* fergusonite lutetium niobate: r²SCAN modulus of elasticity in shear 65 GPa, modulus of elasticity in tension 172 GPa
* Rh(111)/monolayer HfS2: r²SCAN+rVV10 (remark: the sheet didn't stay whole) unrelaxed work of separation W_sep 2.236 J m⁻², sheet-to-surface distance 2.027 Å, WF of the contact 5.239 eV, E_vac(with sheet) − E_vac(without sheet) 0.051 eV
* Co4AuAl5 (space group P4/mmm): r²SCAN mean Bader atomic volume of cobalt 18.4 Å^3, mean Bader atomic volume of gold 22.3 Å^3, mean Bader atomic volume of aluminum 5.5 Å^3
* ThCN (space group C2/m), conduction electrons: HSE06 + spin-orbit coupling thermoelectric power (TEP) at 900 K with doping of 1e+18 per cubic centimetre -748 uV/K, thermoelectric power (TEP) at 900 K with doping of 1e+19 per cubic centimetre -550 uV/K, thermoelectric power (TEP) at 900 K with doping of 1e+20 per cubic centimetre -352 uV/K, thermoelectric power (TEP) at 900 K with doping of 1e+21 per cubic centimetre -155 uV/K
* Sc6Fe2Co (space group Immm): r²SCAN spontaneous magnetization 0.23 T, spin polarization at the Fermi level 16 %
* SrSc4Pd5 (space group P4/mmm): r²SCAN bare intraband plasma frequency ħω_p 4.88 eV, smallest eigenvalue of the unscreened plasma frequency tensor 2.72 eV, energy of the lowest plasmon mode 10.53 eV, plasmonic quality factor −ε_1/ε_2 at 633 nm 0.73, solar-weighted absorptance of an optically thick sample 38 %, visible light transmittance of a 10 nm film 52 %
* hexagonal WB2(0001) contact to cubic ZnGa2O4(111): r²SCAN+rVV10 with HSE06 band edges (remark: this method failed a lab check: a barrier's change between two metals on one substrate) n-type SBH 0.36 eV, p-type SBH 4.06 eV
* V5W5Si6 (space group Amm2): r²SCAN magnetic moment 0.00 μB per atom
* I-42d ZnSnP2(110) on F-43m InP(110): HSE06 (remark: not checked against measurements) ΔE_v (ZnSnP2 relative to InP) 0.05 eV, ΔE_c (ZnSnP2 relative to InP) 0.38 eV
* yttrium trifluoride (10-11) surface (space group P-3c1), F-terminated, with a half-occupied layer of F, a half-occupied layer of F and Y beneath: r²SCAN specific surface energy 0.77 J m⁻²
* ordered ZnSe0.2S0.8 (space group I-4m2), mobile holes (h⁺): HSE06 + spin-orbit coupling maximum PF/τ at 300 K with a Seebeck coefficient of at least 100 μV/K in magnitude 9.1 ×10¹⁰ W/(m K² s)
* AlB2-type manganese diboride (space group P6/mmm), shear strain of +3.38% between the [0001] and [11-20] directions: r²SCAN+rVV10 density of states N(E) averaged over approximately E_F ± 0.4 eV 0.144 states/eV per atom, largest single-site spin moment (m_max) 3.029 Bohr magnetons; vs expt.: unstrained MnB2 (P6/mmm): ordered moment 2.6 μB (for Mn, 77 K)
* VCrGe2 (space group P21/c), spin-restricted: r²SCAN volume per atom 14.4 A^3/atom
* LaBiSe3 (space group P21/m): r²SCAN+rVV10 distance to the convex hull 43 meV per atom, cohesion energy 4.33 eV per atom, density 6.64 g cm⁻³, formation energy with SOC -1.297 eV per atom
* C10H8HgI2N2S2 (space group C2/c): r²SCAN+rVV10 m_h* along a 0.79 m₀, b-axis hole mass m_h,b 11 m₀
* MnAl2AsO8 (space group Cmmm): r²SCAN+U Al NQCC (absolute value) 5.52 MHz, highest ν_NQR(Al) 1.59 MHz, principal EFG component V_zz at the As site 1.83 ×10²¹ V/m², EFG asymmetry (As) 0.94, As NQCC (absolute value) 13.8 MHz, highest ν_NQR(As) 7.84 MHz
* Y3AsSe2 (space group Immm): r²SCAN modulus of elasticity in shear 48.1 GPa, modulus of elasticity in tension 121 GPa, Poisson's ratio (μ) 0.25, density 5.71 g cm⁻³, bulk modulus 81.5 GPa, universal elastic anisotropy (A_U) 1.2
* Ag3PTe4 (110) surface (space group Pmn21), 11.3 Å thick film: vdW-DF surface ionization potential (IP) 4.87 eV
* LaCu2O4 (space group C2/c), 600 K: r²SCAN a-axis lattice thermal conductivity 5.6 W m⁻¹ K⁻¹, lattice thermal conductivity along the b axis 6.4 W m⁻¹ K⁻¹, lattice thermal conductivity along the c axis 5.6 W m⁻¹ K⁻¹
* lithium niobate-type zinc metagermanate, Ge_i: r²SCAN with HSE06 band edges E(2+/+) - E_VBM 3.25 eV, E_CBM - E(2+/+) 0.42 eV, E(+/0) - E_VBM 3.45 eV, E_CBM - E(+/0) 0.23 eV
* K3Cd4F12 (space group Im-3): r²SCAN bare plasma frequency ω_pl 1.78 eV, RMS Fermi velocity 2.47 ×10⁵ m/s, product of resistivity and mean free path 38.9 ×10⁻¹⁶ Ω m²
* C9H25NOPbSi2 (space group P-1): r²SCAN+rVV10 Pb 6p PDOS per atom integrated over occupied states 1.1, mean energy of the filled lead 6p states measured from the valence band edge -2.20 eV, Si 3p PDOS per atom integrated over occupied states 1.4, mean energy of the filled silicon 3p states measured from the valence band edge -3.05 eV, C 2p PDOS per atom integrated over occupied states 3.4, mean energy of the filled carbon 2p states measured from the valence band edge -4.22 eV
* LiLuMg18Se16S4 (space group P4/m): an independent-particle absorption spectrum (r²SCAN, shifted to G0W0's gap) calculated absorption onset relative to the band gap 1.12 eV, birefringence at 589 nm 0.007, n(589 nm) 2.35
* La3Cu2Si4 (space group C2/m): r²SCAN Si 3p PDOS per atom integrated over occupied states 3.0, occupied Si 3p band centre relative to E_F -2.70 eV